Calculated properties

Within r²SCAN+rVV10, SbI2Cl (P2_1) is found to have a mass per unit volume of 4.43 g/cc, a decomposition energy ΔE_d (compound minus competing phases) of 54 meV atom⁻¹ and an atomisation energy per atom of 2.31 eV per atom.
Within r²SCAN+rVV10, CsVS2 (C2/c) is found to have a max. phonon frequency of 478 cm⁻¹, a highest Γ-point LO phonon wavenumber of 478 cm⁻¹, a mean vibrational frequency of 204 cm⁻¹, a θ_D (from mean phonon frequency) of 392 K, a width of the widest forbidden frequency range between phonon bands of 51 cm⁻¹ and an energy of zero-point lattice vibrations of 38.0 meV atom⁻¹.
Cs2NaCrCl6 (P-3m1) was studied in r²SCAN+U+rVV10 shifted to the HSE06 gap, where its refractive index at 589 nm (E ⊥ c) equals 1.77 and its index of refraction along c at a wavelength of 589 nm equals 1.76.
Within DFT (LDA), a (1 0 0)-oriented NbNiSi surface (P4/nmm) (5.3 Å thick film) is found to have a calculated E_g of 0.00 eV.
Within r²SCAN+rVV10, UH4C8O6 (P-1) is found to have an elastic modulus c44 of 35.9 GPa, an elastic modulus c55 of 24.0 GPa, an elastic modulus c66 of 15.8 GPa, an elastic modulus c14 of -19.5 GPa, an elastic modulus c15 of -15.3 GPa and an elastic modulus c16 of 16.2 GPa.
Within DFT (r2SCAN), Pt3Zn5Sn2 (P-3m1) is found to have a mass per unit volume of 11.11 g/cc, a decomposition energy ΔE_d (compound minus competing phases) of 22 meV atom⁻¹, an atomisation energy per atom of 3.55 eV per atom and a Fermi-level density of states of 0.27 per eV per atom.
Within DFT (r2SCAN), Pd2AuAl3 (P4/mmm) is found to have an occupation n_4d per Pd atom of 9.4, a palladium 4d band centre (filled states only, Fermi level at zero) of -4.24 eV, an occupation n_5d per Au atom of 9.6, a gold 5d band centre (filled states only, Fermi level at zero) of -6.07 eV, an occupation n_3p per Al atom of 2.3 and an aluminum 3p band centre (filled states only, Fermi level at zero) of -4.64 eV.
Within DFT (r2SCAN), LaAg3Al2 (Cmmm) is found to have a minimum Ag–Al interatomic distance of 2.73 Å and a minimum La–Ag interatomic distance of 3.16 Å.
MnRh4Al3 (I4/mmm) was studied in DFT (r2SCAN), where its minimum Rh–Al interatomic distance equals 2.57 Å and its minimum Mn–Rh interatomic distance equals 2.61 Å.
Within DFT (r2SCAN), MgSc3Zr2N6 (C2/m) is found to have an elastic modulus c11 of 438 GPa, an elastic modulus c12 of 112 GPa, an elastic modulus c13 of 116 GPa, an elastic modulus c22 of 451 GPa, an elastic modulus c23 of 97.8 GPa and an elastic modulus c33 of 430 GPa.
Within r²SCAN+SOC, κ-Co3AlC (Pm-3m) is found to have a Co orbital moment for magnetization along the a axis of 0.014 μ_B.
Ti4C2SeS (P-6m2) was studied in DFT (r2SCAN), where its bulk modulus equals 180 GPa.
CsAlCl4 (Pnma) was studied in r²SCAN+rVV10, where its max. phonon frequency equals 537 cm⁻¹ and its highest Γ-point LO phonon wavenumber equals 537 cm⁻¹.
quadruple perovskite LuCu3Fe4O12 was studied in r²SCAN+U shifted to the HSE06 gap, where its refractive index in the long-wavelength limit equals 2.86, its ε_∞ equals 8.16, its refractive index at a wavelength of 589 nm equals 4.19, its direct absorption onset at α = 1 μm⁻¹ equals 2.04 eV, its calculated onset energy in excess of the band gap E_g equals 0.00 eV and its direct absorption onset at α = 10 μm⁻¹ equals 2.17 eV.
Within r²SCAN+SOC, C7H10ClN (Pca2_1) is found to have a r2SCAN-calculated gap including spin-orbit effects of 4.43 eV.
Within r²SCAN+rVV10 with HSE06 band edges, Sb_Te in KLaTe2 (R-3m) (growth conditions most conducive to defect formation) is found to have a formation energy ΔE_f with the Fermi level at the center of the bandgap of 0.89 eV.
BeTe (F-43m) (+0.75% shear strain between [110] and [001]) was studied in revPBE0, where its calculated minimum direct band gap equals 5.138 eV, its total energy per atom referenced to zero strain equals 0.223 meV atom⁻¹ and its shear stress equals 0.389 GPa. Experiment gives unstrained BeTe (F-43m) a smallest direct gap of 4.1 eV (298 K).
Within DFT (r2SCAN), Mg4Ag3Bi (R-3m) is found to have an occupation n_4d per Ag atom of 9.9, a silver 4d band centre (filled states only, Fermi level at zero) of -5.44 eV, an occupation n_6s per Bi atom of 1.9, a bismuth 6s band centre (filled states only, Fermi level at zero) of -11.39 eV, an occupation n_6p per Bi atom of 4.6 and a bismuth 6p band centre (filled states only, Fermi level at zero) of -2.91 eV.
Within DFT (r2SCAN), NdO2 (C2/m) is found to have a cell volume per atom of 14.3 Å³/atom.
Ca4SeS3 (P2/c) (at 600 K) was studied in DFT (r2SCAN), where its lattice thermal conductivity κ_L equals 4.4 W/(m K), its lattice thermal conductivity κ_pure of isotopically pure material equals 4.5 W/(m K), its lattice thermal conductivity κ_L for 100 nm grains equals 3.1 W/(m K), its lattice thermal diffusivity (D_lat) equals 2.6 mm²/s, its volumetric heat capacity at constant volume equals 1.71 MJ/(m³ K) and its heat-capacity-weighted anharmonic phonon linewidth as a percentage of frequency equals 2.1.
AgBiSCl2 (Cmcm) was studied in r²SCAN+rVV10, where its net magnetization equals 0.00 Bohr magnetons per atom.
Within DD-RSH-CAM, N on Al's site in wurtzite AlN (P63mc) is found to have a ZPL energy for electron capture by the 0 charge state of 3.24 eV, a lattice relaxation energy for electron capture by the 0 charge state of 2.82 eV, a mean phonon energy of the q → q − 1 electron-capture transition with q = 0 of 35 meV, a lower limit of the Huang-Rhys parameter for electron capture at q = 0 of 81.2 and a classical barrier for nonradiative electron capture in the 0 charge state of 0.02 eV.
Within hybrid DFT (HSE06), BaYPdS3 (Cmcm) is found to have a calculated E_g of 0.00 eV.
Within DFT (r2SCAN), Tl2VTe3O12 (R-3m) is found to have an occupation n_5s per Te atom of 0.7, an occupied Te 5s band center relative to the valence band maximum of -11.41 eV, an occupation n_5p per Te atom of 1.2, an occupied Te 5p band center relative to the valence band maximum of -7.33 eV, an occupation n_2p per O atom of 4.9 and an occupied O 2p band center relative to the valence band maximum of -4.04 eV.